- Sc3Rh2Si4 in C2/m: r²SCAN convex hull distance ΔE_hull 37 meV per atom, cohesion energy 5.61 eV per atom, DOS at E_F 0.52 per eV per atom, γ_band 10.98 mJ/(mol K²), crystal density 5.09 g/cc
- orthorhombic CaAu5Ge2 in Immm: r²SCAN convex hull distance ΔE_hull 66 meV per atom, cohesion energy 3.64 eV per atom, DOS at E_F 0.29 per eV per atom, γ_band 5.44 mJ/(mol K²), crystal density 12.15 g/cc, formation energy per atom including spin-orbit coupling -0.276 eV per atom
- NaBi6O4(AsO4)4 in P-1: r²SCAN convex hull distance ΔE_hull 12 meV per atom, cohesion energy 4.10 eV per atom, DOS at E_F 0.31 per eV per atom, γ_band 22.9 mJ/(mol K²), crystal density 7.09 g/cc, formation energy per atom including spin-orbit coupling -1.319 eV per atom
- La6AgAl2 in Immm: r²SCAN convex hull distance ΔE_hull 79 meV per atom, cohesion energy 3.94 eV per atom, DOS at E_F 1.05 per eV per atom, γ_band 22.32 mJ/(mol K²), crystal density 5.71 g/cc
- hexagonal La2ZnSi3 in P-6m2: r²SCAN convex hull distance ΔE_hull 7 meV per atom, cohesion energy 4.64 eV per atom, DOS at E_F 0.20 per eV per atom, γ_band 2.82 mJ/(mol K²), crystal density 5.39 g/cc
- trigonal CrFeGaC in P-3m1: r²SCAN convex hull distance ΔE_hull 117 meV per atom, cohesion energy 4.63 eV per atom, DOS at E_F 0.14 per eV per atom, γ_band 1.36 mJ/(mol K²), crystal density 6.93 g/cc
- orthorhombic La2CuSn4 in Amm2: r²SCAN convex hull distance ΔE_hull 0.0 meV per atom, cohesion energy 4.21 eV per atom, DOS at E_F 0.31 per eV per atom, γ_band 5.11 mJ/(mol K²), crystal density 7.20 g/cc, formation energy per atom including spin-orbit coupling -0.670 eV per atom
- orthorhombic W2Co5Rh in Amm2: r²SCAN convex hull distance ΔE_hull 96 meV per atom, cohesion energy 5.58 eV per atom, DOS at E_F 0.58 per eV per atom, γ_band 10.96 mJ/(mol K²), crystal density 13.21 g/cc, formation energy per atom including spin-orbit coupling 0.053 eV per atom
- KMg3In2 in Immm: r²SCAN convex hull distance ΔE_hull 26 meV per atom, cohesion energy 1.94 eV per atom, DOS at E_F 0.56 per eV per atom, γ_band 7.92 mJ/(mol K²), crystal density 3.40 g/cc
- Zr2NiSi in P21/m: r²SCAN convex hull distance ΔE_hull 47 meV per atom, cohesion energy 5.90 eV per atom, DOS at E_F 0.81 per eV per atom, γ_band 7.64 mJ/(mol K²), crystal density 6.40 g/cc
- monoclinic Sr2AuZn in P2_1/m: r²SCAN convex hull distance ΔE_hull 5 meV per atom, cohesion energy 2.64 eV per atom, DOS at E_F 0.63 per eV per atom, γ_band 5.92 mJ/(mol K²), crystal density 5.99 g/cc, formation energy per atom including spin-orbit coupling -0.528 eV per atom
- Mg2AgIn3 in Pmm2: r²SCAN convex hull distance ΔE_hull 66 meV per atom, cohesion energy 2.31 eV per atom, DOS at E_F 0.38 per eV per atom, γ_band 5.34 mJ/(mol K²), crystal density 6.08 g/cc
- La2CoZnBi in P4/mmm: r²SCAN+rVV10 convex hull distance ΔE_hull 123 meV per atom, cohesion energy 4.07 eV per atom, DOS at E_F 0.33 per eV per atom, γ_band 3.85 mJ/(mol K²), crystal density 7.97 g/cc, formation energy per atom including spin-orbit coupling -0.527 eV per atom
- triclinic Mg4In7Sn in P-1: r²SCAN convex hull distance ΔE_hull 62 meV per atom, cohesion energy 2.30 eV per atom, DOS at E_F 0.38 per eV per atom, γ_band 10.8 mJ/(mol K²), crystal density 5.86 g/cc, formation energy per atom including spin-orbit coupling -0.060 eV per atom
- MgCuSn2P4 in I-4: r²SCAN convex hull distance ΔE_hull 90 meV per atom, cohesion energy 3.40 eV per atom, DOS at E_F 0.45 per eV per atom, γ_band 8.40 mJ/(mol K²), crystal density 4.05 g/cc, formation energy per atom including spin-orbit coupling -0.187 eV per atom
- Y2AgAl in P4/mmm: r²SCAN convex hull distance ΔE_hull 25 meV per atom, cohesion energy 4.05 eV per atom, DOS at E_F 0.77 per eV per atom, γ_band 7.24 mJ/(mol K²), crystal density 5.41 g/cc